GGA-PBEsol run on HfMoN2 in P-6m2, No. 187 finished: formation energy = -0.99 eV/atom